HSE06 + spin-orbit coupling predicts that W3Se2S4 in P3m1 has an undoped Seebeck coefficient at 600 K of -266 μV K⁻¹ and an undoped Seebeck coefficient at 900 K of -214 μV K⁻¹. r²SCAN + spin-orbit coupling predicts that Hg3BeS4 in I-42m, no. 121 (remark: The undoped crystal's own electrons and holes change the coefficient by 10 μV/K or more up to 10¹⁸ per cm³ at 900 K, and the second set's often at heavier doping and lower temperature too. Those values hang on the gap, and on giving electrons and holes the same relaxation time. r2SCAN usually makes a gap too narrow. HSE06 gives these bands a gap of 1.38 eV) has an undoped Seebeck coefficient at 600 K of -472 μV K⁻¹ and an undoped Seebeck coefficient at 900 K of -305 μV K⁻¹. HSE06 + spin-orbit coupling predicts that HfTi2N4 in Cmcm, no. 63 has a Sa (undoped, 300 K) of -64 μV K⁻¹, a Sa (undoped, 600 K) of -88 μV K⁻¹, a Sa (undoped, 900 K) of -93 μV K⁻¹, an intrinsic Seebeck coefficient along the b axis at 300 K of -13 μV K⁻¹, an intrinsic Seebeck coefficient along the b axis at 600 K of -19 μV K⁻¹ and an intrinsic Seebeck coefficient along the b axis at 900 K of -18 μV K⁻¹. HSE06 + spin-orbit coupling gives alpha-NaFeO2-type SrHfN2 an undoped Seebeck coefficient at 600 K of -363 μV K⁻¹ and an undoped Seebeck coefficient at 900 K of -296 μV K⁻¹. HSE06 + spin-orbit coupling gives AlTi4N3 in P63/mmc a Sa (undoped, 600 K) of -27 μV K⁻¹ and a Sa (undoped, 900 K) of -48 μV K⁻¹. HSE06 + spin-orbit coupling gives CuAuSe4 in P21/m, no. 11 an undoped Seebeck coefficient at 600 K of -127 μV K⁻¹ and an undoped Seebeck coefficient at 900 K of -93 μV K⁻¹. HSE06 + spin-orbit coupling predicts that α-Na2S2 has an undoped Seebeck coefficient at 900 K of -692 μV K⁻¹. HSE06 + spin-orbit coupling gives InCl in Cmcm, no. 63 a Sa (undoped, 900 K) of -14 μV K⁻¹, an intrinsic Seebeck coefficient along the b axis at 900 K of -807 μV K⁻¹ and a thermopower S (undoped, c direction, 900 K) of 132 μV K⁻¹.